{"formula": "Gd₂Cu(SO₄)₂(TeO₃)₂", "sg": "P1̄", "xc": "r²SCAN+U", "Cu quadrupolar coupling magnitude [MHz]": 97.8, "highest Cu NQR frequency [MHz]": 49.9, "Vzz at the Te nucleus [×10²¹ V/m²]": -49.0, "η of the EFG at Te": 0.18, "Vzz at the S nucleus [×10²¹ V/m²]": -1.85, "η of the EFG at S": 0.97}